DFT results

CdTe₃Zn₂ (010) (Cc, no. 9), terminated by CdZnTe over Te; r2SCAN+rVV10; mean tensile surface stress (τ_11 + τ_22)/2 0.2 N/m
InO₂V (R3̄m, no. 166); rMS-RPBEl; magnetic moment per atom 0.44 μ_B/atom
CHf₄N (Cmmm, no. 65); GGA-PBEsol; polycrystalline longitudinal sound velocity 5.062 km s⁻¹; polycrystalline shear wave velocity 2.840 km s⁻¹; θ_D^el 377.2 K
Na3UGe2Se6 (C2/m); r2SCAN+rVV10; U-projected spin moment magnitude from a calculation with spin-orbit coupling 1.22 Bohr magnetons